spinel cadmium aluminate [Fd-3m, No. 227] by SevenNet-0+D3(BJ) (machine-learned potential) → volume of the unit cell (Z = 8) 596.3 Å³, volume per atom 10.65 Å³
gadolinium oxyfluoride [P4/nmm, No. 129] by DFT (r2SCAN) → unit cell volume 73.48 Å³, number of formula units Z 2
Ga3NPAs [P3m1, No. 156] by DFT-PBE → unit cell volume (6 atoms) 112.0 Å³
Sc4Au3In [R-3m, No. 166] by DFT (r2SCAN) → cell volume (hexagonal axes, Z = 3) 481.9 Å³, volume per atom 20.08 Å³
Ni2CuSn [Fm-3m, No. 225] by DFT-PBEsol → unit cell volume 205.0 Å³, number of formula units Z 4
Ir2CuGa [Fm-3m, No. 225] by hybrid DFT (HSE06) → volume of the conventional unit cell 213.0 Å³, number of atoms in the cell 16, volume per atom 13.31 Å³
Na6O2ClI [P4/mmm, No. 123] by MACE-MPA-0 (machine-learned potential) → conventional cell volume 206.6 Å³, number of atoms in the cell 10
Ti2Co3Ir3 [R-3m] by SOGGA → conventional cell volume (hexagonal axes) 303.7 Å³, number of formula units Z 3, volume per atom 12.65 Å³
V5Ge3 [P63/mcm, No. 193] by DFT-PBEsol → volume of the unit cell 219.2 Å³, number of formula units Z 2
Ca6Se4S [C2, No. 5] by DFT (r2SCAN) → unit cell volume (Z = 2) 603.1 Å³
Sc4Ag4AlIn3 [Imm2, No. 44] by hybrid DFT (HSE06) → cell volume 493.9 Å³, number of formula units Z 2
HgBeSe2 [Pca21, No. 29] by r²SCAN+rVV10 → cell volume V 705.6 Å³, number of atoms in the cell 32
Hf6Ti6Al3In [Fmm2, No. 42] by PET-OMAD-S (machine-learned potential) → unit cell volume 1184 Å³, number of formula units Z 4
Ag2LiSbSe4 [I-42m, No. 121] by DFT-PBEsol → conventional cell volume 422.3 Å³, number of atoms in the cell 16
MgYPtGe2 [I-4m2, No. 119] by PET-OMat-S (machine-learned potential) → unit cell volume 190.3 Å³, number of atoms in the cell 10, volume per atom 19.03 Å³
LiEuSb [Pnma, No. 62] by DFT (r2SCAN) → unit cell volume (Z = 4) 313.1 Å³, volume per atom 26.09 Å³
zirconium digermanide [Fddd, No. 70] by DFT (LDA) → volume of the unit cell 414.1 Å³, number of formula units Z 8
Hf2Fe3Sn [P63/mmc] by DFT-PBEsol → conventional cell volume (12 atoms) 182.1 Å³, volume per atom 15.18 Å³
dihafnium silicide [Pnma, No. 62] by DFT-PBEsol → unit cell volume 222.4 Å³, number of formula units Z 4, volume per atom 18.53 Å³
carbon dioxide-III by r²SCAN+D3(BJ) (remark: doubtful: two programs disagree under rVV10) → conventional cell volume (12 atoms) 167.2 Å³
TiNbMoPt [F-43m, No. 216] by hybrid DFT (HSE06) → conventional cell volume (16 atoms) 253.8 Å³
CdSn2O2IBr [Cm] by r²SCAN+rVV10 → unit cell volume (14 atoms) 332.2 Å³, volume per atom 23.73 Å³
Li2PbMgP2O8 [P-3, No. 147] by DFT-PBE → unit cell volume (14 atoms) 156.5 Å³
KNaCdSnS4 [I-4, No. 82] by r²SCAN+rVV10 (remark: doubtful: it relaxed to a cell whose proportions differ from the given one's by over 8%) → unit cell volume (Z = 2) 415.5 Å³